DFT results

[r2SCAN+DMFT at 600 K with a fixed double counting] Ti₄Mn₂O (Fd3̄m), double counting: fixed, bands: r2scan, kelvin: 600: magnetic ions' share of the states at the poorer edge of the gap by DMFT, taken as 0 if there is no gap or a wide band sets it = 0.00 %
[PBEsol+DMFT at 600 K with a fixed double counting] Pd3Tl2S2 (R-3m): magnetic ions' share of the states at the poorer edge of the gap by DMFT, taken as 0 if there is no gap or a wide band sets it = 0.00 %
[PBEsol+DMFT at 600 K with a fixed double counting] VMn₂PdP₂ (Pmc2₁): magnetic ions' share of the states at the poorer edge of the gap by DMFT, taken as 0 if there is no gap or a wide band sets it = 0.00 %
[PBEsol+DMFT at 600 K] orthorhombic CuGeO₃, double counting: following, bands: pbesol, kelvin: 600: magnetic ions' share of the states at the poorer edge of the gap by DMFT, taken as 0 if there is no gap or a wide band sets it = 0.00 %